Computed values

Q: What does r2SCAN+rVV10 give for CaY2Te3 in P-3m1, no. 164?
A: The unit cell volume (Z = 1) is 178.8 Å³ and the volume per atom is 29.80 Å³.

Task: estimate the PET-OMAD-S (machine-learned potential) result for ZnO in R3m.
Answer: unit cell volume (hexagonal axes) 212.5 Å³ and number of atoms in the cell 18

Q: What does r2SCAN give for AgCu2Sn in Cmcm?
A: The unit cell volume is 251.2 Å³ and the number of formula units Z is 4.

Q: What does AM05 give for Ga8P6AsSb in Cm, no. 8?
A: The unit cell volume is 699.6 Å³, the number of atoms in the cell is 32 and the volume per atom is 21.86 Å³.

Task: estimate the PBE result for Ga2AlAs2Sb in Cm, no. 8.
Answer: unit cell volume 308.3 Å³ and number of formula units Z 2

Task: estimate the r2SCAN result for ordered Hf0.25Ti0.75Se2 in P-43m, no. 215.
Answer: unit cell volume (12 atoms) 261.4 Å³

Q: What does r2SCAN give for Rh2PtSb in P4/mmm, no. 123?
A: The unit cell volume is 62.12 Å³, the number of formula units Z is 1 and the volume per atom is 15.53 Å³.

Task: estimate the r2SCAN result for VCuSi in P63/mmc, no. 194.
Answer: unit cell volume 76.68 Å³ and number of formula units Z 2

Task: estimate the PBEsol result for Pt2AgB in P21/m, no. 11 (remark: doubtful: it relaxed to a cell whose proportions differ from the given one's by over 8%).
Answer: unit cell volume 108.2 Å³, number of formula units Z 2 and volume per atom 13.53 Å³

Task: estimate the PET-OMAD-S (machine-learned potential) result for NbAsP in Cm, no. 8.
Answer: unit cell volume 200.5 Å³ and number of formula units Z 4

Task: estimate the MACE-MPA-0 (machine-learned potential) result for Ni5CoCu4Bi2 in Cm, no. 8.
Answer: unit cell volume (Z = 2) 335.0 Å³

Q: What does r2SCAN give for AcRh3B2 in P6/mmm, no. 191?
A: The unit cell volume (Z = 1) is 84.96 Å³ and the volume per atom is 14.16 Å³.

Task: estimate the MACE-MPA-0 (machine-learned potential) result for LaLuSe3 in C2/m, no. 12 (remark: doubtful: it relaxed to a cell whose proportions differ from the given one's by over 8%).
Answer: unit cell volume (20 atoms) 594.3 Å³ and volume per atom 29.71 Å³

Q: What does PBEsol give for Mg3Al2N4 in C2/c?
A: The unit cell volume (36 atoms) is 388.8 Å³.

Task: estimate the PET-OMat-S (machine-learned potential) result for D019 MoRh3.
Answer: unit cell volume (Z = 2) 114.1 Å³

Q: What does r2SCAN give for TiFeAs in P-62m, no. 189?
A: The unit cell volume is 125.2 Å³ and the number of formula units Z is 3.